Computed values

Task: estimate the DFT-r2SCAN result for Cs5PaF9 (Cmc2_1).
Answer: nearest neighbours (Pa–F) 2.27 Å and nearest neighbours (Cs–F) 2.90 Å

Task: estimate the r2SCAN+rVV10 shifted to the HSE06 gap result for NaI·H2O (Pmma).
Answer: onset of direct absorption at 1 per μm 4.95 eV, computed onset above band gap 0.20 eV, onset of direct absorption at 10 per μm 5.67 eV, direct absorption at 589 nm 0.00 per μm and efficiency of an ideal solar cell 0.5 μm thick by direct absorption 0.0 %